Simulation summary

[DFT (r2SCAN)] Ca2PtN2 (No. 139): energy above hull = 0.0 meV/atom, cohesive energy = 4.75 eV/atom, density = 6.27 g/cm³, formation energy with spin-orbit coupling = -0.852 eV/atom
[DFT (r2SCAN)] LaPdP (No. 194): phonon-limited resistivity at 300 K = 65.0 μΩ cm
[DFT (r2SCAN)] NbZr5C6 (No. 164): lowest optical phonon at the zone centre (negative if imaginary) = 91.58 cm⁻¹
[r2SCAN+rVV10] amorphous Ge36In5Se59 (remark: a learned potential made the glass): harmonic heat capacity (500 K) = 0.312 J/(g K), harmonic heat capacity (600 K) = 0.314 J/(g K)
[PET-OMat-S+D3(BJ) (machine-learned potential)] stannite Cu2CdGeSe4, -0.8% [100] uniaxial strain: lowest optical phonon at the zone centre (negative if imaginary) = 34.39 cm⁻¹
[hybrid DFT (HSE06)] SnSiGe3O9 (C2) (remark: doubtful: the cell and its end members may not have kept one structure): energy of mixing from SnGe4O9 and SnSi4O9 in the C2 structure = 27.41 meV/atom
[DFT (r2SCAN)] ScAg4Sn (No. 191): field gradient Vzz (Sc) = -3.57 ×10²¹ V/m², field gradient's asymmetry (Sc) = 0.00, quadrupole coupling size (Sc) = 19.0 MHz, highest NQR line (Sc) = 4.07 MHz, field gradient Vzz (Ag) = 1.76 ×10²¹ V/m², field gradient's asymmetry (Ag) = 0.00
[r2SCAN+rVV10] K3Ce2VS6 (No. 12): volume = 25.1 Å³/atom
[r2SCAN+rVV10 with HSE06 band edges] Fm-3m CaF2(110) on Pa-3 MgSe2(110): valence offset (film less substrate) = -5.31 eV, conduction offset (film less substrate) = 1.52 eV
[PET-OMAD-S (machine-learned potential)] NaHClBr (No. 8): formation energy = -1.10 eV/atom
[hybrid DFT (HSE06)] Na2FeGeS4 (No. 5), spin spiral with a rotation angle of 120°: calculated band gap = 2.61 eV
[hybrid DFT (HSE06)] GeAsS (Pnna): calculated least direct gap = 2.77 eV, calculated band gap with spin-orbit coupling = 2.58 eV
[DFT (r2SCAN)] NiRhSi2 (No. 99): resistivity times mean free path along worst axis = 14.3 ×10⁻¹⁶ Ω m²
[r2SCAN+U] Li2MnF5 (No. 15): highest phonon frequency = 686 cm-1, highest longitudinal phonon frequency at gamma = 686 cm-1, mean phonon frequency = 306 cm-1, Debye temperature of the mean phonon frequency = 587 K, widest phonon gap = 32 cm-1, zero point energy = 56.9 meV/atom
[DFT (r2SCAN)] SrMg2Si2 (No. 11): states at the Fermi level per eV per atom of its element (Sr 4d) = 0.14, states at the Fermi level per eV per atom of its element (Si 3p) = 0.25
[r2SCAN+U] CrWF6 (No. 148), (11-20) slab, F-terminated, with F and F beneath: moment within spheres of topmost atoms (Cr) = 3.04 μB, moment within spheres of topmost atoms (W) = 0.83 μB
[optB88-vdW] SrAu2Al3 (No. 191): density of states within about 0.2 eV of the Fermi level = 0.335 states/eV per atom
[hybrid DFT (HSE06)] Rh6IrPt (No. 123), 1/1 SL: density of states within about 0.4 eV of the Fermi level = 0.931 states/eV per atom
[DFT (r2SCAN)] La2AgCu, (110) film, about 8 Å thick, with Au for the outermost Ag: work function = 2.92 eV
[DFT (r2SCAN)] Zr2Ti3Co4 (No. 14): electrons per atom (filled shells, Zr 4d) = 3.1, band centre from the Fermi level (filled shells, Zr 4d) = -2.10 eV, electrons per atom (filled shells, Ti 3d) = 3.0, band centre from the Fermi level (filled shells, Ti 3d) = -2.05 eV, electrons per atom (filled shells, Co 3d) = 7.9, band centre from the Fermi level (filled shells, Co 3d) = -1.98 eV
[r2SCAN+U+rVV10] KCrVBr6 (No. 163): magnetisation = 0.26 T
[DFT (r2SCAN)] Mg2Cu2Zn (No. 71): plasma frequency = 7.62 eV, rms Fermi velocity = 10.3 ×10⁵ m/s, resistivity times mean free path = 9.23 ×10⁻¹⁶ Ω m², lowest plasma frequency = 6.03 eV, highest plasma frequency = 9.08 eV, resistivity times mean free path along best axis = 6.79 ×10⁻¹⁶ Ω m²
[r2SCAN+rVV10] C9H15GdO12 (Cc): elastic constant (C46) = 21.4 GPa
[r2SCAN+rVV10] C8H8O6Zn (No. 15): field gradient Vzz (Zn) = 8.13 ×10²¹ V/m², field gradient's asymmetry (Zn) = 0.05, quadrupole coupling size (Zn) = 24.0 MHz, highest NQR line (Zn) = 7.19 MHz